Ag2CuAlSe4 [I-4], +2.4% uniaxial strain along [001] / PBEsol+DMFT / long-time d-shell moment in the paramagnet (maximum over sites) 0.025 μ_B / max. d-shell μ_inst 0.402 μ_B / quasiparticle mass renormalization 1.004
LiNbO2 [R3m] / PBEsol+DMFT / long-time d-shell moment in the paramagnet (maximum over sites) 0.052 μ_B / max. d-shell μ_inst 1.512 μ_B
tetragonal ScTiNi2 [P4/mmm], platinum on the nickel site, x_Pt = 12.5% / PBEsol+DMFT / long-time d-shell moment in the paramagnet (maximum over sites) 0.145 μ_B / max. d-shell μ_inst 1.627 μ_B
V6GaN [R-3] / PBEsol+DMFT / long-time d-shell moment in the paramagnet (maximum over sites) 0.272 μ_B / max. d-shell μ_inst 1.894 μ_B / quasiparticle mass renormalization 1.386
tetragonal Mn3PtP [P-4m2] / PBEsol+DMFT / long-time d-shell moment in the paramagnet (maximum over sites) 3.323 μ_B / max. d-shell μ_inst 3.535 μ_B
monoclinic ordered Hf0.5Ti0.5S0.5SeTe0.5 [Pm], under +6.75% shear between [001] and [010] / PBEsol+DMFT / long-time d-shell moment in the paramagnet (maximum over sites) 0.031 μ_B / max. d-shell μ_inst 1.488 μ_B / quasiparticle mass renormalization 1.081
orthorhombic SrRu2Ge2 [Fddd], (010) surface, d_slab = 7.8 Å / PBEsol+DMFT / long-time d-shell moment in the paramagnet (maximum over sites) 0.196 μ_B / max. d-shell μ_inst 1.477 μ_B / quasiparticle mass renormalization 1.208
tetragonal Nb4CrN5 [I4/m], (110) surface, d_slab = 9.7 Å / PBEsol+DMFT / long-time d-shell moment in the paramagnet (maximum over sites) 2.433 μ_B / max. d-shell μ_inst 2.848 μ_B